Simulation summary

When CoZn$_{6}$Pd (P4/mmm) (at 5 GPa) is calculated with PBEsol+DMFT, the electronic heat capacity coefficient is 11.456 mJ/(mol K²).
We ran PBEsol+DMFT on Sr$_{2}$Fe$_{4}$GeP$_{3}$ (Amm2) and found that its electronic heat capacity coefficient is 17.60 mJ/(mol K²).
When V$_{6}$InSb (Pm$\bar{3}$) is calculated with PBEsol+DMFT, the electronic heat capacity coefficient is 40.808 mJ/(mol K²).
We ran PBEsol+DMFT on Ca$_{2}$Ni$_{2}$O$_{5}$ (P4/mmm) (+3.6% biaxial strain in the (110) plane) (remark: doubtful: differences from other cells or methods may come from unequal k-meshes, smearings or other settings) and found that its electronic heat capacity coefficient is 24.336 mJ/(mol K²).